With GGA-PBEsol, we obtain for BeO (space group P42/mnm) a modulus of rigidity (Hill average) of 128.0 GPa, an isotropic Young's modulus in the Voigt–Reuss–Hill (VRH) scheme of 318.1 GPa, an elastic tensor component C11 of 329.2 GPa, an elastic tensor component C12 of 138.8 GPa and an elastic tensor component C13 of 117.4 GPa. In experiments on BeO (P63mc), the shear modulus is 159.2 GPa and the Young's modulus is 345 GPa (sintered ceramic). Calculations on C15 TaV₂ with GGA-PBEsol yield a formation energy from the elements of -0.11 eV atom⁻¹. With DFT-LDA, we obtain for BeZnS₂ (space group P-4m2) a calculated Eg^dir of 2.946 eV. Calculations on CaBi₂Al₂O₇ (space group R32) with r²SCAN yield a mean atomic volume of 15.6 Å^3/atom. Calculations on Nb₃ReRu₂ (space group P-3m1) with PBEsol with the coupling to phonons yield an electronic specific heat coefficient γ of 68.97 mJ/(mol K²). Calculations on WS₂ (dopant: Ta, doping density: 10^20/cm³, growth: 900 °C at anion share 0.6) with r2SCAN yield a common logarithm of the number of holes per cubic centimeter of 20.00 and a supersaturation in energy terms of -0.404 eV. Calculations on VTaN₂ (space group Imm2) with PET-OMat-S (machine-learned potential) yield a lowest optical phonon frequency at Γ (imaginary shown as negative) of 273.8 cm-1. Calculations on BaHF (space group F-43m) with r²SCAN yield a ρ of 4.30 g/cc and an atomisation energy per atom of 4.14 eV atom⁻¹.